Computed values

| crystal | symmetry | functional | width of hyperbolic range [eV] | mean interband ε2 from 800 to 2500 nm |
|---|---|---|---|---|
| tetragonal MgRhIn4 | I4/mcm | r²SCAN | 0.00 | 42 |
| trigonal ScMg4Zn7 | P3m1 | r²SCAN | 0.00 | 70 |
| orthorhombic Y4RuGe8 | Pmm2 | r²SCAN | 0.00 | 38 |
| Ba2Au6GeSb | C2/m | r²SCAN | 0.00 | 37 |
| trigonal AgTaNbS4 | P3m1 | r²SCAN+rVV10 | 0.41 | 1.4 |
| Sr2Pt4ZnIn3 | P-4m2 | r²SCAN | 0.00 | 36 |
| Sr2Pd3CuGe4 | P-4m2 | r²SCAN | 0.00 | 35 |
| hexagonal Ni6PtSb | P-6m2 | r²SCAN | 0.00 | 54 |
| tetragonal Ca2Pt4AgSi3 | P-4m2 | r²SCAN | 0.00 | 33 |
| MoPd14Cu | P4/mmm | r²SCAN | 0.00 | 83 |
| hexagonal Cs7O | P-6m2 | r²SCAN | 0.00 | 2.2 |
| Ca3Au4Ga4 | Immm | r²SCAN | 0.00 | 42 |
| Cu2MgSbSe4 | I-42m | r²SCAN+rVV10 | 0.12 | 4.8 |
| tetragonal La4ScZn | P4/mmm | r²SCAN | 0.00 | 43 |
| orthorhombic Y5Rh2Pt2 | Cmce | r²SCAN | 0.00 | 42 |
| tetragonal Ca2Pt4AgGe3 | P-4m2 | r²SCAN | 0.00 | 33 |